According to r2SCAN meta-GGA, ZnIn2F4 (space group I4/mmm, tetragonal) has an average electron effective mass of 0.43 m_0. According to rVV10, Al7As4Sb3 (space group R3, rhombohedral) has an average electron effective mass of 0.08 m_0. According to r2SCAN+U, BaCr10O15 (space group Cmce, orthorhombic) has an average electron effective mass of 9.30 m_0. At the r2SCAN meta-GGA level, Mg2Te2O7 (space group Cm, monoclinic) shows an average electron effective mass of 1.30 m_0. According to r2SCAN meta-GGA, GdScGe2O7 (space group C2, monoclinic) has an average electron effective mass of 0.49 m_0. According to r2SCAN meta-GGA, KAlO2 (space group P63/mmc) has an average electron effective mass of 0.50 m_0. At the r2SCAN meta-GGA level, Na2PtC2 (space group P-3m1, trigonal) shows an average electron effective mass of 0.17 m_0. At the r2SCAN+rVV10 level, Cs2LiInBi2 (space group Ibam, orthorhombic) shows an average electron effective mass of 0.51 m_0. According to r2SCAN meta-GGA, Rb2U3TcO12 (space group R-3m) has an average electron effective mass of 16.00 m_0. At the DFT (PBEsol) level, RbNaSc2S4 (space group P-6m2, hexagonal) shows an average electron effective mass of 0.65 m_0. At the DFT (PBEsol) level, BaSr3Ca2S6 (space group Cm, monoclinic) (remark: doubtful) shows an average electron effective mass of 0.41 m_0. At the vdW-DF-C09 level, FeNb2S6 (space group Cm, monoclinic) (remark: doubtful) shows an average electron effective mass of 0.53 m_0. At the r2SCAN meta-GGA level, CaOF (space group C2/m, monoclinic) (+3.6% biaxial strain in the (001) plane, other dimensions held) shows an average electron effective mass of 1.21 m_0. According to r2SCAN meta-GGA, KCu2VO4 (space group I-42m, tetragonal) has an average electron effective mass of 1.05 m_0. At the BLYP level, corundum-type In2O3 (+6.75% shear strain between [1-100] and [11-20]) shows an average electron effective mass of 0.11 m_0. When unstrained In2O3 (cubic, Ia-3) is measured, the electron mass is 0.3 m_e. According to r2SCAN meta-GGA, AgBO2 (space group C2/m) has an average electron effective mass of 0.72 m_0. At the r2SCAN+rVV10 level, C13H14CuN2O6 (space group P-1) shows an average electron effective mass of 20.00 m_0. According to HISS, CdInGaSnAs4 (space group I-4) has an average electron effective mass of 0.05 m_0. According to r2SCAN meta-GGA, LiPbInO4 (space group Imma, orthorhombic) has an average electron effective mass of 0.35 m_0. At the r2SCAN meta-GGA level, Li2ErTmS4 (space group P2/m, monoclinic) shows an average electron effective mass of 0.48 m_0. At the DFT (PBEsol) level, CdMg3SeTe3 (space group Amm2, orthorhombic) shows an average electron effective mass of 0.15 m_0. At the rVV10 level, C9H5F3MoO3 (space group P1) (at 4 GPa) (remark: doubtful) shows an average electron effective mass of 8.44 m_0. According to r2SCAN meta-GGA, SrNp2N4 (space group I41/amd, tetragonal) has an average electron effective mass of 3.60 m_0. According to HSE06 hybrid DFT, Zn2Hg2SeTe3 (space group P3m1) has an average electron effective mass of 0.05 m_0.